Crystal	Space group	Case	Functional	Remark	Specific surface energy [J m⁻²]
monoclinic BaCO3	P21/m	(110) surface	r²SCAN+rVV10	-	0.5
Ag₂GeTe₃	#9	(021)-oriented surface	r²SCAN+rVV10	may be polar	0.4
Ba₃GaO	#221	(110)-oriented surface	DFT-r2SCAN	-	0.4
NaCl-type thulium monobismuthide	-	(100)-oriented surface	DFT-r2SCAN	-	0.6